Within PET-OMAD-S (machine-learned potential), ordered Ga0.125Al0.875Sb in #156 is found to have a lowest optical phonon at the zone centre (negative if imaginary) of 24.20 cm⁻¹, a mean lattice thermal conductivity at 300 K of 22.66 W/(m K), a lattice thermal conductivity across the c axis at 300 K of 24.39 W/(m K), a lattice thermal conductivity along the c axis at 300 K of 19.21 W/(m K) and a mean lattice thermal conductivity at 300 K with a single isotope of each element of 23.00 W/(m K).
Within r2SCAN+rVV10, Pm-3m ZrRu(100)/Fm-3m Cu(100), fit 3 is found to have a work of separation of 3.50 J/m², a shortest distance across of 2.38 Å and a contact potential of -0.700 eV.
Within vdW-DF-cx, MgGeSbAsO8 in Cm is found to have an electron effective mass of 0.31 m_e.
Within r²SCAN, Pb2MgO5 in Cmcm is found to have a mean Bader basin volume (Pb) of 15.0 Å³, a mean Bader basin volume (Mg) of 5.0 Å³ and a mean Bader basin volume (O) of 16.0 Å³.
Within r²SCAN, half-Heusler TiIrSb in #216 is found to have a bulk modulus of 172 GPa.
Cr on Mg's site in MgTa2O6 in P42/mnm was studied in r2SCAN with HSE06 band edges, where its transition level above valence band (+4/+3) equals 0.46 eV, its transition level below conduction band (+4/+3) equals 3.94 eV, its transition level above valence band (+3/+2) equals 0.89 eV, its transition level below conduction band (+3/+2) equals 3.52 eV, its transition level above valence band (+2/+1) equals 1.24 eV and its transition level below conduction band (+2/+1) equals 3.16 eV.
A neutral O vacancy in La7Sc8ThO24 in Pm (O-rich) was studied in r²SCAN, where its formation energy equals 6.6 eV.
Within r²SCAN, La2IrZn in P21/m is found to have an electrons per atom (filled shells, Zn 3d) of 9.9 and a band centre from the Fermi level (filled shells, Zn 3d) of -7.43 eV.
Within r²SCAN, Sr3Ag2Mg2P4 in #164 (+2% equibiaxial strain in (10-10)) (remark: without LO-TO splitting) is found to have a highest zone-center phonon of 334 cm-1.
Within r²SCAN, Tl2ZnTe2 in #72 is found to have a magnetic moment of 0.0 μB/atom.
SrNi5Si2 in #71 was studied in r²SCAN, where its volume equals 14 Å³/atom.
Within r2SCAN+rVV10, Fm-3m PbSe(100)/F-43m HoAuSn(100) is found to have a work of separation of 0.81 J/m² and a shortest distance across of 2.65 Å.
Electrons in LiSrAl3N4 in P-1 was studied in r2SCAN + SOC, where its highest power factor over relaxation time (300 K) equals 11 ×10¹⁰ W/(m K² s), its highest power factor over relaxation time (600 K) equals 31 ×10¹⁰ W/(m K² s) and its highest power factor over relaxation time (900 K) equals 45 ×10¹⁰ W/(m K² s).
Within PBEsol, BaPtSi3 in #107 is found to have a lowest optical phonon at the zone centre (negative if imaginary) of 116.8 cm⁻¹.
Within r²SCAN, Ti8NiAg3 in P4/mmm is found to have a shear modulus of 53.9 GPa, a Young's modulus of 142 GPa, a Poisson ratio of 0.31, a density of 6.44 g/cm³, a hydrostatic bulk modulus of 127 GPa and a universal anisotropy index of 1.5.
KHI2 in #140 was studied in GW (G0W0@PBE), where its calculated band gap equals 5.5 eV.
Within r2SCAN+U, Ag7FeF12 in #148 is found to have an elastic constant (C11) of 98.2 GPa, an elastic constant (C12) of 72.3 GPa, an elastic constant (C13) of 50.2 GPa, an elastic constant (C33) of 54.7 GPa, an elastic constant (C44) of 8.9 GPa and an elastic constant (C14) of 0.5 GPa.
Within r2SCAN + SOC, holes in SrLa4Al4TiO15 in Cmmm is found to have a Seebeck coefficient at 300 K (doping 1e+18 per cm³) of 714 μV/K, a Seebeck coefficient at 300 K (doping 1e+19 per cm³) of 516 μV/K, a Seebeck coefficient at 300 K (doping 1e+20 per cm³) of 321 μV/K and a Seebeck coefficient at 300 K (doping 1e+21 per cm³) of 139 μV/K.
Cu5Au6Al in P2/m was studied in r²SCAN, where its resistivity times mean free path along worst axis equals 9.92 ×10⁻¹⁶ Ω m².
Within r2SCAN+rVV10, PbAl2Te4(110) in #125 is found to have a surface energy of 0.3 J/m2.
Within r²SCAN, La5PtGe2 in #55 is found to have a shear modulus of 26.6 GPa, a Young's modulus of 68.6 GPa, a Poisson ratio of 0.29, a density of 7.22 g/cm³, a hydrostatic bulk modulus of 52.9 GPa and a universal anisotropy index of 0.37.
Within r2SCAN+U, β-sodium manganese pyrophosphate is found to have an electron mass (at 13° from the normal to the ab plane) of 0.51 m_e, an electron mass (at 21° from the normal to the bc plane) of 0.52 m_e and an electron mass (at 15° from [110]) of 0.53 m_e.
Holes in 2H-MoSeS in P63mc was studied in r2SCAN + SOC (remark: The undoped crystal's own electrons and holes change the coefficient by 10 μV/K or more up to 10¹⁸ per cm³ at 900 K, and the second set's often at heavier doping and lower temperature too. Those values hang on the gap, and on giving electrons and holes the same relaxation time. r2SCAN usually makes a gap too narrow. HSE06 gives these bands a gap of 1.35 eV), where its Seebeck coefficient at 300 K (doping 1e+18 per cm³) equals 467 μV/K, its Seebeck coefficient at 300 K (doping 1e+19 per cm³) equals 272 μV/K, its Seebeck coefficient at 300 K (doping 1e+20 per cm³) equals 110 μV/K and its Seebeck coefficient at 300 K (doping 1e+21 per cm³) equals 27 μV/K.
Within HSE06, Rb2KNaTc2O3(PO4)2 in R3 is found to have a formation energy of -2.0 eV/atom.